DFT results

Electrons in the conduction band of rhombohedral ordered Cd$_{0.8}$Zn$_{0.2}$Se [R3m, no. 160] was studied in r2SCAN + spin-orbit coupling, where its highest power factor over relaxation time (300 K) equals 1.2 ×10¹⁰ W/(m K² s), its highest power factor over relaxation time (600 K) equals 3.4 ×10¹⁰ W/(m K² s) and its highest power factor over relaxation time (900 K) equals 6.1 ×10¹⁰ W/(m K² s).
tetragonal Y$_3$PN$_5$ [I4/mcm, no. 140] was studied in r2SCAN, where its shear modulus equals 81.3 GPa, its Young's modulus equals 210 GPa, its Poisson ratio equals 0.29, its density equals 5.57 g/cm³, its hydrostatic bulk modulus equals 166 GPa and its universal anisotropy index equals 0.27.
Ag(001) on N-ended Ta2N(−12−11) (ε-Fe2N structure) was studied in r2SCAN+rVV10, where its work of separation equals 2.21 J/m², its work of adhesion (at most twice the metal's surface energy) equals 2.21 J/m², its contact angle equals 44.7 degrees and its spacing equals 1.52 Å.
Within r2SCAN, cubic NiTe$_2$ (nickel ditelluride) [Pa$\bar{3}$, no. 205] (remark: may be too low, without LO-TO splitting) is found to have a highest phonon frequency of 176 cm-1.
orthorhombic FeHoC$_2$ [Amm2, no. 38] was studied in r2SCAN, where its field gradient Vzz (Fe) equals -6.52 ×10²¹ V/m², its field gradient's asymmetry (Fe) equals 0.71, its field gradient Vzz (C) equals 2.05 ×10²¹ V/m² and its field gradient's asymmetry (C) equals 0.65.
Within r2SCAN+U, monoclinic V$_4$CrFeO$_{12}$ [C2, no. 5] (remark: without LO-TO splitting) is found to have a highest zone-center phonon frequency of 909 cm-1.
Within r2SCAN+rVV10, Tl2Hg2PdCl8 [C2/m] is found to have a highest phonon frequency of 348 cm-1, a highest longitudinal phonon frequency at gamma of 347 cm-1, a mean phonon frequency of 130 cm-1, a Debye temperature of the mean phonon frequency of 250 K, a widest phonon gap of 70 cm-1 and a zero point energy of 24.2 meV/atom.
Electrons in AgIn3P2Te2 [P-4m2] was studied in HSE06 + spin-orbit coupling, where its highest power factor over relaxation time (with a coefficient of at least 100 microvolt per K, 600 K) equals 2.9 ×10¹⁰ W/(m K² s) and its highest power factor over relaxation time (with a coefficient of at least 100 microvolt per K, 900 K) equals 7.0 ×10¹⁰ W/(m K² s).
Within r2SCAN+rVV10 with HSE06 band edges, an arsenic monovacancy in orthorhombic GeAsSe [Pnna, no. 52] (under the most favorable growth conditions for the defect) is found to have a formation energy with Fermi level at valence band top (charge +3) of 1.46 eV, a formation energy with Fermi level at valence band top (charge +2) of 1.34 eV, a formation energy with Fermi level at valence band top (charge +1) of 1.45 eV, a formation energy with Fermi level at valence band top (charge 0) of 2.14 eV, a formation energy with Fermi level at valence band top (charge -1) of 3.01 eV and a formation energy with Fermi level at valence band top (charge -2) of 5.02 eV.
orthorhombic NbZr$_2$C$_3$ [Pnma, no. 62] was studied in r2SCAN, where its interband ε2 (0.5 eV) equals 41, its interband ε2 (0.75 eV) equals 13, its interband ε2 (1 eV) equals 8.1, its interband ε2 (1.25 eV) equals 6.5, its interband ε2 (1.5 eV) equals 6.2 and its interband ε2 (2 eV) equals 8.7.
tetragonal CuY$_2$La [P4mm, no. 99] was studied in r2SCAN, where its resistivity times mean free path along worst axis equals 83.3 ×10⁻¹⁶ Ω m² and its spin polarisation of current equals -6 %.
Within r2SCAN, orthorhombic AlAuY [Pnma, no. 62] (remark: metallic, and in good metals electrons carry most of the heat) is found to have a bulk over shear modulus of 2.00, a longitudinal sound speed of 4.50 km/s, a transverse sound speed of 2.47 km/s, a mean sound speed of 2.75 km/s, a Debye temperature of 298 K and a minimum lattice thermal conductivity of 0.70 W/(m K).